Calculated properties

| Formula | Space group | Method | Result |
|---|---|---|---|
| Rb3Ho3US8 | R-3m | r²SCAN+rVV10 | unit-cell volume (hexagonal axes) 1278 Å³; number of formula units Z 3; volume per atom 28.40 Å³ |
| AlGa3NSb3 | Pm | HSE06 | unit cell volume 185.7 Å³; number of formula units Z 1 |
| wolframite-type magnesium tungstate | - | PBE | cell volume V 135.6 Å³; number of formula units Z 2 |
| CoAg2O2 | R-3m | PBE | volume of the unit cell (hexagonal axes, 15 atoms) 183.7 Å³ |
| skippenite (Bi2Se2Te) | R-3m | GFN1-xTB (tight binding) | unit cell volume (hexagonal axes, 15 atoms) 410.1 Å³; volume per atom 27.34 Å³ |
| ScCu2O4 | I41/a | HSE06 | volume of the unit cell 276.6 Å³; number of atoms in the cell 28 |
| Pb4TeS3 | Pm-3m | r2SCAN | conventional cell volume 230.4 Å³; number of formula units Z 1 |
| SnPt2Tm | P6_3/mmc | PBE | volume of the unit cell 161.2 Å³; number of atoms in the cell 8; volume per atom 20.15 Å³ |
| KYCO3F2 | R3m | r2SCAN | cell volume (hexagonal axes, Z = 3) 362.4 Å³ |
| MgFeO2 | Amm2 | r²SCAN+U | unit cell volume (Z = 2) 91.92 Å³; volume per atom 11.49 Å³ |
| Hg2Ag4Cl5Br | P3m1 | PET-OMAD-S (machine-learned potential) | unit-cell volume 337.3 Å³; number of atoms in the cell 12 |
| Y4CBi2 | Fmmm | r2SCAN | unit cell volume 748.8 Å³; number of atoms in the cell 28; volume per atom 26.74 Å³ |
| DyRb2P5O15 | Cc | r2SCAN | volume of the conventional unit cell 1283 Å³; number of formula units Z 4 |
| Al2CuHo | Cmcm | PBEsol | cell volume V (Z = 4) 279.0 Å³ |
| MgHf3Zn4 | Pmmm | r2SCAN | unit cell volume 140.2 Å³; number of atoms in the cell 8 |
| IrZrSi | P-62m | r2SCAN | conventional cell volume (Z = 3) 143.7 Å³ |